Simulation summary

Crystal  Space group  Case  Theory  Result  measured
CsNa3Pb4Br12  #204  -  r2SCAN+rVV10  EFG asymmetry (Pb) 0.00; Br-site V_zz 15.6 ×10²¹ V/m²; EFG asymmetry (Br) 0.52; abs(C_Q) for Br 116 MHz; highest-frequency Br NQR line 60.6 MHz  -
FeCo6Ga5  #65  -  r2SCAN  ΔH_f -0.19 eV/atom  -
Cr  Pm-3n  Al substituting for Cr (12-fold site), 1 in 32  PBEsol  substitution energy -0.04 eV  -
AlN  #186  Cl hopping between interstitial positions, wurtzite, q = +1  HSE06  three-dimensional migration energy 1.54 eV  -
trigonal La2O3 (0001)/CaIn2P2 (0001)  -  -  r2SCAN+rVV10 with HSE06 band edges  valence band discontinuity ΔE_v (positive if higher in La2O3) -2.74 eV; conduction band discontinuity ΔE_c (positive if higher in La2O3) 1.39 eV  -
Lu4Hf3O12  P-1  -  r2SCAN  volume 12.6 Å3/atom  -
Nb3CSe3  #11  -  r2SCAN  small-sphere absorption in water over the 400–700 nm range 16 μm²/μm³; small-sphere absorption in water over the 700–1350 nm range 4.9 μm²/μm³  -
MnRh2O4  Fd-3m  -  HSE06  volume 11.3 Å3/atom  -
V2CGe  P63/mmc  at 3 GPa  r2SCAN  a 2.986 Å; c-axis lattice parameter 11.99 Å; ρ_calc 6.695 g/cm^3; mean nearest-neighbour distance 2.167 Å; minimum distance from Ge to its nearest neighbors 2.587 Å; d_max from Ge to its first coordination shell 2.587 Å  V2CGe (MAX phase, P63/mmc) at ambient pressure: a = 3, c = 12.25 Å; V2CGe (P63/mmc) at ambient pressure: density 6.49 g/cm³ (theoretical density from lattice parameters)
GeO2  #33  -  r2SCAN  rigidity modulus 21.5 GPa; modulus of elasticity in tension 48.1 GPa; Poisson coefficient 0.12; ρ_calc 3.76 g/cm^3; hydrostatic bulk modulus 21.1 GPa; universal anisotropy index A^U 0.86  GeO2 (amorphous): Poisson's ratio 0.192, density 3.629 g/cm³; GeO2 (amorphous, glass): Young's modulus 43.3 GPa; GeO2 (amorphous, vitreous): shear modulus 18.1 GPa (298 K); GeO2 (rutile, P42/mnm): bulk modulus 265 GPa (single crystal, isothermal, K' assumed 4, diamond anvil cell XRD)
ordered Al0.2Ga0.8N  #87  -  PBEsol  static k value 43.1  -
YMoN2  #2  -  a fit to the RPA's screening (on r2SCAN's bands)  inverse screening length 1.49 Å⁻¹  -
MgIr4Ga3  #166  -  r2SCAN  average Mg Bader charge 1.64 e; average Ir Bader charge -1.04 e; average Ga Bader charge 0.85 e  -
AgBiF4  #123  -  PET-OMAD-S (machine-learned potential)  lowest zone-centre optic mode frequency (negative when imaginary) 65.08 1/cm  -
AgCuIn2Te4  #82  at p = 2 GPa  OFR2  volume 30.1 Å3/atom  -
TaRhCo  P63/mmc  +3% biaxial strain in the (0001) plane  HSE06  lowest zone-centre optic mode frequency (negative when imaginary) 73.44 1/cm  -